First-principles data

Within r²SCAN+rVV10 shifted to the HSE06 gap, Ag1 Se1 Sr1 Te2 Y1 (space group Cmcm) is found to have a refractive index at 589 nm (along a) of 3.31, a refractive index at 589 nm (along b) of 3.29 and a refractive index at 589 nm (along c) of 3.03.
1T-TiTe2 (space group P-3m1) was studied in vdW-DF2, where its net moment equals 0.00 μB per atom.
Within MACE-MPA-0 (machine-learned potential), Sc3TiPt2 (space group P4/mmm) is found to have a volume of 18.5 Å³ per atom.
CeAsSe (space group Pnma) was studied in r²SCAN, where its nearest neighbours (As–As) equals 2.51 Å and its nearest neighbours (Ce–Se) equals 2.97 Å.
Within r²SCAN+U, F6 Mo1 Na1 (space group C2/m) is found to have a quadrupole coupling size (Mo) of 9.22 MHz and a highest NQR line (Mo) of 2.76 MHz.
Within r²SCAN+rVV10 with HSE06 band edges, H in an interstitial position in Bi6 O12 Te1 (space group R-3) (growth conditions giving the lowest defect formation energy) (remark: further charges may be stable) is found to have a formation energy with Fermi level at valence band top (charge +1) of -1.36 eV and a formation energy with Fermi level at valence band top (charge -1) of 3.36 eV.
Within r²SCAN+rVV10, Ge1 Sc1 Te1 (space group P4/nmm) is found to have an energy of formation of -0.90 eV per atom.
Within r²SCAN+rVV10, Fm-3m Co2MnGa(100) on Pm-3m TmMg(100) is found to have a work of separation of 3.99 J/m², a shortest distance across of 2.54 Å and a contact potential of 1.05 eV.
Within r²SCAN+rVV10, Bi8 La4 Zn3 (space group I-42m) is found to have a bulk modulus of 55 GPa.
Ge1 Li2 Mn1(112) surface (space group I4/mmm) was studied in r²SCAN (remark: perhaps lowered by a distortion), where its surface energy equals 0.42 J/m².
Ag2FeTeO6 (space group P21/c) was studied in r²SCAN+U, where its log moment slope with log volume equals 0.09.
BaAcFeO4 (space group I4mm) was studied in HSE, where its computed least direct gap equals 3.66 eV and its computed band gap with spin-orbit coupling equals 3.64 eV.
LaYAgMg (space group P4mm) was studied in GGA-PBEsol, where its density of states within about 0.2 eV of the Fermi level equals 1.004 states/eV per atom, its mean Fermi velocity equals 2.586 10⁵ m/s, its shear modulus (Hill average) equals 22.86 GPa, its Young's modulus (Hill average) equals 59.56 GPa, its elastic constant C11 equals 70.69 GPa and its elastic constant C12 equals 47.00 GPa.
Within r²SCAN, Ga1 Ni14 Sb1 (space group P4/mmm) is found to have a net spin moment (with spin-orbit coupling) of 7.46 μB per formula unit.
Within r²SCAN, Ni2 Ti1 Zn3 (space group Fd-3m) is found to have an energy of formation of -0.26 eV per atom.
Within r²SCAN, Sc(H2PO4)3 (space group R3c) is found to have an elastic constant (C11) of 71.4 GPa, an elastic constant (C12) of 31.9 GPa, an elastic constant (C13) of 41.7 GPa, an elastic constant (C33) of 96.3 GPa, an elastic constant (C44) of 38.8 GPa and an elastic constant (C14) of -2.9 GPa.
Within a dielectric-dependent hybrid+SOC, the LaAl0.75Sc0.25O3/Ba0.5Sr0.5TiO3 heterojunction, strained to PbZr0.25Ge0.75O3 (001) is found to have a hole barrier from the first layer into the second of -0.246 eV, a computed first layer's gap of 6.11 eV and a computed second layer's gap of 3.30 eV.
Within r²SCAN+D3(BJ), Re1 S8 Ti1 V2 (space group Pmm2) is found to have a lowest optical phonon at the zone centre (negative if imaginary) of 31.41 cm⁻¹.
Within r²SCAN, La1 P1 S1 (space group Pnma) is found to have a rms displacement at 298 K (La, a) of 0.075 Å, a rms displacement at 298 K (La, b) of 0.072 Å, a rms displacement at 298 K (La, c) of 0.086 Å, a rms displacement at 298 K (P, a) of 0.088 Å, a rms displacement at 298 K (P, b) of 0.086 Å and a rms displacement at 298 K (P, c) of 0.089 Å.
Within r²SCAN+rVV10, a B4C(010)/SrCaGe(101) stack is found to have a shortest distance across of 1.96 Å.
Hole transport in Na1 O6 Sr3 Ta1 (space group R-3c) was studied in HSE06+SOC, where its Seebeck coefficient at 600 K (doping 1e+18 per cm³) equals 813 μV/K, its Seebeck coefficient at 600 K (doping 1e+19 per cm³) equals 615 μV/K, its Seebeck coefficient at 600 K (doping 1e+20 per cm³) equals 417 μV/K and its Seebeck coefficient at 600 K (doping 1e+21 per cm³) equals 222 μV/K.
AlO2H(100) on a GeSe(100) substrate was studied in r²SCAN+rVV10 with HSE06 band edges, where its valence offset (film less substrate) equals -3.03 eV and its conduction offset (film less substrate) equals 3.49 eV.
Within r²SCAN, MnRhPdAl (space group I-4m2) is found to have a states at the Fermi level of 0.15 per eV per atom.
Within r²SCAN, Al3 Cu2 Hf3 Ni1 (space group P-62m) is found to have a reflectance (450 nm) of 52 %, a reflectance (550 nm) of 53 %, a reflectance (633 nm) of 54 % and a reflectance (650 nm) of 54 %.